DFT results

hexagonal WO3 in P6/mmm; MACE-MPA-0 (machine-learned potential); unit cell volume (12 atoms) 188.4 Å³
Ta2Nb3Hg in Cmmm, orthorhombic; OFR2; cell volume V (12 atoms) 215.2 Å³
CsRbSnBr6 in F-43m; DFT-PBEsol; cell volume V (36 atoms) 1231 Å³
BaUI6 in Cc, monoclinic; r²SCAN+rVV10; volume of the unit cell 1501 Å³; number of formula units Z 4
Ce2In in P6_3/mmc, hexagonal; r²SCAN+rVV10; unit cell volume (6 atoms) 176.3 Å³
TaSbS5 in P2/m, monoclinic; MACE-MPA-0 (machine-learned potential); volume of the conventional unit cell 348.4 Å³; number of atoms in the cell 14
TlAl2PS2 in P-4m2, tetragonal; rev-vdW-DF2; cell volume (Z = 1) 134.7 Å³; volume per atom 22.45 Å³
Pd in Fm-3m; r²SCAN+SOC; unit-cell volume 59.82 Å³; number of atoms in the cell 4
CdMnTe2 in P-4m2, tetragonal; DFT-PBE; volume of the unit cell (4 atoms) 133.7 Å³; volume per atom 33.42 Å³
Pb2Hg2ZnS5 in I-4m2, tetragonal; DFT-PBEsol; cell volume V 540.9 Å³; number of formula units Z 2
In2Al5Sb7 in R3m, rhombohedral; DFT-PBEsol; volume of the unit cell (hexagonal axes) 1287 Å³; number of atoms in the cell 42
V5Ta3 in P4/mmm, tetragonal; PET-OMAD-S (machine-learned potential); conventional cell volume (Z = 1) 117.8 Å³; volume per atom 14.73 Å³
Ru3Ni2Al5 in P2/m; MACE-MPA-0 (machine-learned potential); unit-cell volume 130.4 Å³; number of atoms in the cell 10
Mg4Rh7As6 in Im-3m, cubic; DFT-PBE; unit-cell volume (Z = 2) 540.6 Å³; volume per atom 15.90 Å³
Pt2NiCu3 in I4_1/amd, tetragonal; DFT-r2SCAN; unit cell volume (Z = 4) 304.3 Å³; volume per atom 12.68 Å³
WSi2 in P2/m; DFT-r2SCAN; unit cell volume (18 atoms) 241.0 Å³